{"formula": "ZrTbSb", "sg": "I4/mmm, no. 139", "xc": "r2SCAN+rVV10", "axial strain εa (%) at a volume strain of 1%": 0.36, "relative change in cell parameter c (%) for a relative volume change of 1%": 0.28}
{"formula": "BeMg₁₆Ca₇F₄₈", "sg": "Cm, no. 8", "xc": "r2SCAN0", "calculated band gap [eV]": 9.9}
{"formula": "C3H3O3N3", "sg": "C2/c", "xc": "r2SCAN+rVV10", "mean atoms-in-molecules (AIM) basin volume for C [Å³]": 3.8, "mean atoms-in-molecules (AIM) basin volume for H [Å³]": 2.2, "mean atoms-in-molecules (AIM) basin volume for O [Å³]": 17.7, "mean atoms-in-molecules (AIM) basin volume for N [Å³]": 14.0}
{"formula": "MgBa₂H₆", "sg": "P3̄m1, no. 164", "xc": "r2SCAN meta-GGA", "Mg–H nearest-neighbor distance [Å]": 1.97, "Ba–H nearest-neighbor distance [Å]": 2.74}
{"formula": "amorphous SiO₂/largely crystalline HfO₂ with a mixed oxide layer of 75% La and 25% Tl", "xc": "r2SCAN meta-GGA", "remark": "a learned potential made the glass", "gate threshold voltage shift [V]": -0.825, "thickness increment Δt [Å]": 2.855, "(E − E_crystalline oxide) per cation [eV]": -0.506}
{"formula": "Sn₆Rh₇Ca₄", "sg": "Im3̄m, no. 229", "xc": "r2SCAN meta-GGA", "G-modulus [GPa]": 53.8, "E-modulus [GPa]": 137, "negative ratio of transverse to axial strain": 0.27, "ρ [g cm⁻³]": 7.87, "bulk modulus [GPa]": 101, "elastic anisotropy index Aᵁ": 0.09}
{"formula": "Ti3ZnB4", "sg": "Pmmm", "xc": "r2SCAN meta-GGA", "minimum B–B interatomic distance [Å]": 1.74, "Ti–B nearest-neighbor distance [Å]": 2.31, "Zn–B nearest-neighbor distance [Å]": 2.37}
{"formula": "Zn₂Ni₂Ge", "sg": "P3̄m1, no. 164", "xc": "r2SCAN meta-GGA", "G-modulus [GPa]": 61.5, "E-modulus [GPa]": 161, "negative ratio of transverse to axial strain": 0.31, "ρ [g cm⁻³]": 7.92, "bulk modulus [GPa]": 138, "elastic anisotropy index Aᵁ": 0.26}
{"formula": "stannite HgCu₂GeS₄", "sg": "I4̄2m, no. 121", "case": "+1.12% shear strain between [001] and [110]", "xc": "r2SCAN meta-GGA", "elastic strain energy [meV per atom]": 0.301, "shear stress σs [GPa]": 0.434}
{"formula": "AlMn₄Zr", "sg": "F4̄3m, no. 216", "xc": "r2SCAN meta-GGA", "mean atoms-in-molecules (AIM) basin volume for Zr [Å³]": 14.8, "mean atoms-in-molecules (AIM) basin volume for Mn [Å³]": 14.9, "mean atoms-in-molecules (AIM) basin volume for Al [Å³]": 14.7}
{"formula": "CdBeGeS₃O", "sg": "P1, no. 1", "case": "+2% biaxial strain in the (010) plane, other dimensions held", "xc": "DFT (PBEsol)", "lowest Γ-point phonon frequency excluding acoustic modes (imaginary reported as negative) [cm^-1]": 81.31, "orientationally averaged electronic relative permittivity εr,∞": 5.881, "long-wavelength refractive index n∞ averaged over polarisation directions": 2.425}
{"formula": "InAg₃", "sg": "Pmmn, no. 59", "xc": "r2SCAN meta-GGA", "ωp [eV]": 7.83, "square root of the mean-square Fermi velocity [×10⁵ m/s]": 11.9, "ρ0 × λ [×10⁻¹⁶ Ω m²]": 10.1, "plasma frequency along the direction where it is lowest [eV]": 7.47, "maximum plasma frequency [eV]": 8.32, "ρ × λ (best axis) [×10⁻¹⁶ Ω m²]": 9.24}
{"formula": "Ti₂GeN", "sg": "P6₃/mmc, no. 194", "xc": "r2SCAN meta-GGA", "G-modulus [GPa]": 93, "E-modulus [GPa]": 239}
{"formula": "Np₃HoCs₂O₁₂", "sg": "R3̄m, no. 166", "xc": "r2SCAN meta-GGA", "Np spin moment magnitude (with SOC, without 4f moments) [μ_B]": 0.60, "total spin moment without the 4f contribution (with SOC) [μB per formula unit]": 1.85}
{"formula": "Al₂GaInP₂Sb₂", "sg": "P2, no. 3", "xc": "PET-OMat-S (machine-learned potential)", "lowest Γ-point phonon frequency excluding acoustic modes (imaginary reported as negative) [cm^-1]": 54.75}
{"formula": "S12A7", "sg": "I4̄, no. 82", "xc": "r2SCAN meta-GGA", "convex hull distance ΔE_hull [meV per atom]": 18, "cohesive energy [eV atom⁻¹]": 6.07, "ρ [g cm⁻³]": 3.48}
{"formula": "Li2ZrF6", "sg": "C2/c", "xc": "r2SCAN meta-GGA", "dimensionless Fröhlich coupling strength for electrons": 16.8, "average LO phonon energy [meV]": 66}
{"formula": "AuSrSbSe₃", "sg": "P2₁/m, no. 11", "case": "neutral Sb vacancy (V_Sb), 24-atom cell, from the pure elements", "xc": "HSE06 hybrid DFT", "remark": "doubtful: it includes the strain energy of another functional's geometry", "defect formation enthalpy ΔHf [eV]": 2.3}
{"formula": "TiMoGe", "sg": "Pmmn", "xc": "r2SCAN meta-GGA", "Ti 3d partial density of states at the Fermi level per eV per Ti atom": 0.93, "Mo 4d partial density of states at the Fermi level per eV per Mo atom": 0.60, "Ge 4s partial density of states at the Fermi level per eV per Ge atom": 0.008, "Ge 4p partial density of states at the Fermi level per eV per Ge atom": 0.11}
{"formula": "ScCaS₂F", "sg": "P4/nmm, no. 129", "case": "at 600 K", "xc": "r2SCAN meta-GGA", "lattice thermal conductivity along the a axis within a single 100 nm grain [W/m-K]": 3.5, "grain-interior phonon thermal conductivity parallel to b at 100 nm grain size [W/m-K]": 3.5, "intragrain lattice thermal conductivity along c for a grain size of 100 nm [W/m-K]": 1.5}
{"formula": "PbAu₂P₂", "sg": "Cmcm, no. 63", "xc": "r2SCAN meta-GGA", "Im ε_inter at ħω = 3 eV": 11, "Im ε_inter at ħω = 5 eV": 9.3}
{"formula": "CoU₆", "sg": "I4/mcm, no. 140", "xc": "r2SCAN meta-GGA", "Co-site Vzz [×10²¹ V/m²]": 3.28, "Co quadrupolar asymmetry parameter ηQ": 0.81, "size of the Co NMR quadrupolar coupling CQ [MHz]": 33.3, "maximum cobalt nuclear quadrupole resonance (NQR) frequency [MHz]": 6.63}
{"formula": "InNbTi₂", "sg": "Fm3̄m, no. 225", "case": "(110) face, 6.9 Å film", "xc": "DFT (PBEsol)", "density of states within about 0.2 eV of the Fermi energy [states/eV per atom]": 1.553}
{"formula": "Al₂AuAgO₄", "sg": "P6̄m2, no. 187", "xc": "r2SCAN meta-GGA", "remark": "without LO-TO splitting", "ω_max(Γ) [cm^-1]": 801}